DFT results

r2SCAN+rVV10 with HSE06 band edges gives a cubic lead telluride (100)/cubic barium sulfide (100) junction a barrier height for holes going from PbTe to BaS of 1.83 eV and a barrier height for electrons going from BaS to PbTe of -0.851 eV. r2SCAN+rVV10 with HSE06 band edges gives Ia-3 Lu2O3(110) on P42/nmc HfO2(100) a barrier height for holes going from Lu₂O₃ to HfO₂ of 0.0830 eV and a barrier height for electrons going from HfO₂ to Lu₂O₃ of -0.505 eV. r2SCAN+rVV10 with HSE06 band edges predicts that P42/m PdS(100) on Cmc21 Ag2GeS3(110) has a barrier height for holes going from PdS to Ag₂GeS₃ of 0.20 eV and a barrier height for electrons going from Ag₂GeS₃ to PdS of -0.54 eV. r2SCAN+rVV10 with HSE06 band edges gives an orthorhombic Na₂PtO₂(001)/monoclinic zirconium molybdate (001) junction a barrier height for holes going from Na₂PtO₂ to ZrMo₂O₈ of 3.16 eV and a barrier height for electrons going from ZrMo₂O₈ to Na₂PtO₂ of 2.02 eV. r2SCAN+rVV10 with HSE06 band edges predicts that a tetragonal Ba₄As₂O(001)/hexagonal molybdenum ditelluride (0001) junction has a barrier height for holes going from Ba₄As₂O to MoTe₂ of 0.744 eV and a barrier height for electrons going from MoTe₂ to Ba₄As₂O of 0.668 eV. r2SCAN+rVV10 with HSE06 band edges predicts that an orthorhombic TcP₃(100)/cubic K₃OI(100) junction has a barrier height for holes going from TcP₃ to K₃OI of 0.446 eV and a barrier height for electrons going from K₃OI to TcP₃ of -0.960 eV. r2SCAN+rVV10 gives I-42d MgGeP2(110) on I-42d ZnSiAs2(110) (remark: not checked against measurements) a barrier height for holes going from MgGeP₂ to ZnSiAs₂ of -0.62 eV and a barrier height for electrons going from ZnSiAs₂ to MgGeP₂ of -0.26 eV. r2SCAN+rVV10 predicts that a cubic aluminum phosphide (110)/tetragonal copper aluminum diselenide (110) junction, fit 2 (remark: this method missed its lab check) has a barrier height for holes going from AlP to CuAlSe₂ of -0.68 eV and a barrier height for electrons going from CuAlSe₂ to AlP of -0.32 eV. r2SCAN+rVV10 with HSE06 band edges predicts that a cubic zinc sulfide (110)/tetragonal thorium oxysulfide (001) junction has a barrier height for holes going from ZnS to ThOS of 0.442 eV and a barrier height for electrons going from ThOS to ZnS of 2.00 eV. r2SCAN+rVV10 with HSE06 band edges gives a cubic lead sulfide (100)/cubic hafnium oxide (111) junction a barrier height for holes going from PbS to HfO₂ of 2.60 eV and a barrier height for electrons going from HfO₂ to PbS of -2.39 eV. r2SCAN+rVV10 with HSE06 band edges gives a cubic indium phosphide (110)/cubic LiAlSi(110) junction a barrier height for holes going from InP to LiAlSi of -1.07 eV and a barrier height for electrons going from LiAlSi to InP of -0.152 eV. r2SCAN+rVV10 with HSE06 band edges gives a trigonal magnesium chloride (0001)/cubic indium arsenide (100) junction, fit 3 a barrier height for holes going from MgCl₂ to InAs of -4.35 eV and a barrier height for electrons going from InAs to MgCl₂ of 2.36 eV. r2SCAN+rVV10 with HSE06 band edges gives a tetragonal InGaAs₂(112) [zincblende (110)]/cubic yttrium oxide (110) junction a barrier height for holes going from InGaAs₂ to Y₂O₃ of 2.67 eV and a barrier height for electrons going from Y₂O₃ to InGaAs₂ of -2.45 eV. r2SCAN+rVV10 with HSE06 band edges predicts that a cubic YAG(110)/cubic indium phosphide (110) junction has a barrier height for holes going from Y₃Al₅O₁₂ to InP of -3.00 eV and a barrier height for electrons going from InP to Y₃Al₅O₁₂ of 1.86 eV. r2SCAN+rVV10 with HSE06 band edges predicts that a cubic cadmium sulfide (111)A/rhombohedral indium monoselenide (0001) junction has a barrier height for holes going from CdS to InSe of 0.266 eV and a barrier height for electrons going from InSe to CdS of 1.25 eV. r2SCAN+rVV10 with HSE06 band edges predicts that a tetragonal cesium azide (100)/orthorhombic strontium metatantalate (101) junction has a barrier height for holes going from CsN₃ to SrTa₂O₆ of 1.34 eV and a barrier height for electrons going from SrTa₂O₆ to CsN₃ of 1.94 eV.